DFT results

ordered W6PoSe5.5S5.5(0001) surface (space group P3, #143) by r2SCAN+D4 -> surface energy γ 0.17 J/m²
SnRb2As2(110) surface (space group Ibam, #72), Rb termination above As by r2SCAN+rVV10 -> surface energy γ 0.30 J/m²
PrRhGe3 (space group I4mm), (100) surface, ending in PrRhGe3 over PrRhGe3 by r2SCAN meta-GGA -> surface energy γ 1.01 J/m²
ordered ZnSiSb1.5P0.5(11-1) surface (space group C2, #5) by r2SCAN meta-GGA -> surface energy γ 0.65 J/m²
Al2ZnGeN4(110) surface (space group I-42m, #121) by r2SCAN meta-GGA -> surface energy γ 2.26 J/m²
Bi2CaO4(001) surface (space group C2/m, #12), d_slab = 12.2 Å by vdW-DF3-opt2 (remark: doubtful: it includes the strain energy of another functional's geometry) -> surface energy γ 0.34 J/m²
Ba2Ge2Te5 (space group Pna21), (011) surface by r2SCAN+rVV10 -> surface energy γ 0.43 J/m²
Al4NiPtRu2(11-20) surface (space group R-3m, #166), d_slab = 4.2 Å by PET-OMat-S (machine-learned potential) -> surface energy γ 1.82 J/m²
SnCrCuS4(001) surface (space group P4122, #91) by r2SCAN meta-GGA (remark: may be polar) -> surface energy γ 0.68 J/m²
CaCl2-type platinum dioxide(001) surface, d_slab = 7.9 Å by SevenNet-0 (machine-learned potential) -> surface energy γ 1.52 J/m²
Ir3Se8(11-20) surface (space group R-3, #148), a half layer of IrSe2 termination above Se by r2SCAN meta-GGA -> surface energy γ 0.77 J/m²
Ba4BiAuGa6Se10S6 (space group Pm), (010) surface by r2SCAN meta-GGA -> surface energy γ 0.34 J/m²
Ti3GeN(131) surface (space group Cmcm, #63) by r2SCAN meta-GGA -> surface energy γ 2.10 J/m²
BiYO4(110) surface (space group P2/c, #13) by r2SCAN meta-GGA -> surface energy γ 1.02 J/m²
α-yttrium dicarbide(101) surface, a half layer of Y termination above C by r2SCAN meta-GGA -> surface energy γ 1.90 J/m²
InAlPSb (space group P3m1), (11-20) surface, 6.3 Å film by mBEEF (remark: doubtful: it includes the strain energy of another functional's geometry) -> surface energy γ 0.48 J/m²
zinc metasilicate(11-20) surface (space group R3m, #160), d_slab = 6.3 Å by r2SCAN meta-GGA -> surface energy γ -0.20 J/m²
Li3AgSe2 (space group Ibam), (132) surface by r2SCAN meta-GGA -> surface energy γ 0.43 J/m²
AlGaMgO4(011) surface (space group Imma, #74) by r2SCAN meta-GGA -> surface energy γ 2.11 J/m²
Bi2GaLa(30-31) surface (space group P6/mmm, #191) by r2SCAN+rVV10 -> surface energy γ 0.82 J/m²
NaSrBiO4 (space group P4122), (100) surface by r2SCAN meta-GGA (remark: may be polar) -> surface energy γ 0.67 J/m²
monoclinic Pt2LaGe2(001) surface (space group P21/c, #14), Ge termination above LaPtGe by r2SCAN meta-GGA -> surface energy γ 1.15 J/m²
IrLa3O6(10-11) surface (space group R-3, #148) by r2SCAN meta-GGA (remark: may be polar) -> surface energy γ 1.04 J/m²
RuNiTc2(041) surface (space group Cmcm, #63), spin-restricted by r2SCAN meta-GGA -> surface energy γ 3.05 J/m²